First-principles data

formula  symmetry  functional  result
ordered AlAs₀.₅Sb₀.₅  #160  LDA  cell volume V (hexagonal axes, 12 atoms) 306.5 Å³; volume per atom 25.54 Å³
Pd₂GaSn  #26  r²SCAN  cell volume V 141.4 Å³; number of atoms in the cell 8
BeCdSi₂As₄  #82  HSE06  cell volume V (Z = 2) 340.8 Å³
TaW₂C₂  #12  PET-OMat-S (machine-learned potential)  cell volume V (10 atoms) 121.0 Å³; volume per atom 12.10 Å³
MoAl  #227  LDA  cell volume V (Z = 8) 230.4 Å³
beta-Mg₂Si  -  N12  cell volume V (Z = 4) 238.4 Å³
Cu₄GeSb₃  #221  r²SCAN  cell volume V (8 atoms) 149.7 Å³; volume per atom 18.71 Å³
MgSb₂O₆  #162  vdW-DF3-opt1  cell volume V 105.9 Å³; number of formula units Z 1
LaAg₃Sb₂  #164  PET-OMat-S (machine-learned potential)  cell volume V 144.0 Å³; number of atoms in the cell 6
CaAgPO₄  #82  MACE-MPA-0 (machine-learned potential)  cell volume V 242.7 Å³; number of formula units Z 2; volume per atom 17.34 Å³
RuPb₄P₄  #1  MACE-MPA-0 (machine-learned potential)  cell volume V (Z = 1) 223.9 Å³; volume per atom 24.88 Å³
La2ZnSnS5  Cmc21  r²SCAN  cell volume V (Z = 4) 834.1 Å³
LiBaF3  Pm-3m  PBE  cell volume V 65.70 Å³; number of formula units Z 1
LaRhGe  #129  vdW-DF3-opt1  cell volume V 127.6 Å³; number of atoms in the cell 6
Pt₂Al  #139  OFR2  cell volume V 86.63 Å³; number of formula units Z 2; volume per atom 14.44 Å³
LaAl  Cmcm  rev-vdW-DF2  cell volume V (16 atoms) 416.6 Å³